Calculated properties

According to r2SCAN+D3(BJ), HfSn2Se6 (space group C2/m) has a min. optical phonon freq. at Γ (imag. as negative) of 28.53 cm-1. According to r2SCAN+SOC, ScCu<sub>4</sub>Ga (space group Cmmm, no. 65) has an electronic density of states near the Fermi level (within about 0.2 eV) of 0.479 states/eV per atom. At the r2SCAN+rVV10 level, RaPrCuS<sub>3</sub> (space group Cmcm, no. 63) shows an average Ra Bader charge of 1.52 e, an average Pr Bader charge of 1.93 e, an average Cu Bader charge of 0.40 e and an average S Bader charge of -1.28 e. At the r2SCAN+rVV10 level, RhTe<sub>6</sub>Br<sub>3</sub> (space group R-3c, no. 167) shows a d<sub>NN</sub>(Rh–Te) of 2.68 Å and a d<sub>NN</sub>(Te–Br) of 2.93 Å. At the DFT-PBEsol level, MnNi<sub>5</sub> (space group P-62m, no. 189) (-2.25% biaxial strain in the (0001) plane, other dimensions held) shows an average distance from each atom to its closest neighbor of 2.408 Å, a shortest Ni–neighbor distance in the first coordination shell of 2.398 Å and a distance from Ni to its farthest first-shell neighbor of 2.462 Å. According to r2SCAN shifted to the HSE06 gap, Ni(IO<sub>3</sub>)<sub>2</sub> (space group P2<sub>1</sub>, no. 4) has a refractive index n (λ → ∞) of 2.01, a high-frequency dielectric constant of 4.04, a real refractive index (589 nm) of 2.06, a long-wavelength birefringence of 0.192, a 589 nm birefringence of 0.211 and an Abbe number V<sub>d</sub> of 28. At the DFT (r2SCAN) level, Ni<sub>2</sub>Rh<sub>4</sub>GaAl (space group P4/mmm, no. 123) shows a logarithmic derivative of the magnetic moment with respect to volume of 0.55 and an inverse volume compressibility of 222 GPa. At the DFT (r2SCAN) level, YGa<sub>2</sub>Ge<sub>2</sub> (space group P-3m1, no. 164) shows a ρλ along the worst axis of 41.6 ×10⁻¹⁶ Ω m². At the DFT (r2SCAN) level, La<sub>2</sub>YPd<sub>2</sub>AgIn<sub>3</sub> (space group Amm2, no. 38) shows a Re(ε) at 633 nm of -0.41 and an ε<sub>2</sub> at 633 nm of 20. According to DFT-PBEsol, Cd<sub>2</sub>FeHgTe<sub>4</sub> (space group Pmm2, no. 25) (+1.5% uniaxial strain along [010]) has a magnetization M of 0.0 μ_B/atom. According to HSE12s, a (100) surface slab of Ba<sub>2</sub>CdB<sub>2</sub>O<sub>6</sub> (about 8 Å thick, with Ca for the outermost Ba) has a calculated energy band gap of 4.3 eV. According to hybrid DFT (HSE06), Y4SnN3 (space group P63/mmc) has a calculated energy band gap of 0.0 eV. According to DFT (r2SCAN), ordered Mg<sub>0.5</sub>Cd<sub>0.5</sub>S (space group P-4m2, no. 115) has a phonon cutoff frequency of 389 cm-1, a highest LO phonon frequency at Γ of 389 cm-1, a phonon band center of 211 cm-1, a Θ<sub>D</sub> from the first moment of the phonon DOS of 404 K, a maximum phonon gap of 19 cm-1 and a vibrational zero-point energy of 39.2 meV atom⁻¹. According to DFT (r2SCAN), a free-standing 2D crystal of ordered PbSe<sub>0.5</sub>Te<sub>0.5</sub> (on the lattice of Sn2SeTe) (remark: doubtful) has a conduction band minimum below the vacuum level of 3.6 eV. At the PET-MAD-S 1.6 (machine-learned potential) level, PdAl<sub>2</sub> (space group Fm-3m, no. 225) (+2.4% biaxial strain in the (001) plane) shows a min. optical phonon freq. at Γ (imag. as negative) of 221.4 cm-1. According to r2SCAN with HSE06's shift, amorphous Hf54Si23Zr23 oxide (remark: a learned potential made the glass) has a calculated E<sub>Tauc</sub> of 5.46 eV and an optical constant n at 633 nm of 1.972.